DFT results

| formula | symmetry | method | result |
|---|---|---|---|
| lanthanum dicarbide (LaC₂) | Fm3̄m, no. 225 | AM05 | cell volume V (12 atoms) 204.7 Å³; volume per atom 17.06 Å³ |
| niobium (Nb) | R3̄m, no. 166 | PBEsol | unit cell volume (hexagonal axes, 3 atoms) 52.57 Å³ |
| Cu₂InGaS₄ | I4̄, no. 82 | r2SCAN | unit-cell volume 317.9 Å³; number of atoms in the cell 16; volume per atom 19.87 Å³ |
| SnGeSi₂O₈ | C2, no. 5 | r2SCAN | volume of the unit cell 362.6 Å³; number of formula units Z 2 |
| InGa₂N₃ | Imm2, no. 44 | PBE | unit cell volume 157.2 Å³; number of formula units Z 2; volume per atom 13.10 Å³ |
| ZrAgCu | P-6m2 | EAM (force field) | volume of the unit cell 52.08 Å³; number of formula units Z 1 |
| Mg₃Ga | Fmmm, no. 69 | MACE-MPA-0 (machine-learned potential) | volume of the unit cell 336.3 Å³; number of formula units Z 4 |
| Au₂Al | Cmmm, no. 65 | PBEsol | volume of the unit cell 195.4 Å³; number of formula units Z 4 |
| Ge₂STe | P4/mmm, no. 123 | PBEsol | volume of the unit cell 90.75 Å³; number of atoms in the cell 4 |
| RbLiO | Pnma | r2SCAN | volume of the conventional unit cell 202.3 Å³; number of formula units Z 4; volume per atom 16.86 Å³ |
| Ti₃B₂O | C2/m, no. 12 | MACE-MPA-0 (machine-learned potential) | unit cell volume (Z = 4) 260.2 Å³ |
| CsTlTiCl₅Br | Imm2, no. 44 | r2SCAN | conventional cell volume (Z = 2) 531.6 Å³ |